- LuYO$_2$(O$_2$) [Cm]: r2SCAN (remark: signs depend on the cell's orientation) electro-optic coefficient r$_{33}$ -0.59 pm/V, electro-optic coefficient r$_{11}$ 0.26 pm/V, electro-optic coefficient r$_{13}$ -0.22 pm/V, electro-optic coefficient r$_{53}$ 0.21 pm/V, electro-optic coefficient r$_{42}$ 0.20 pm/V, electro-optic coefficient r$_{21}$ 0.10 pm/V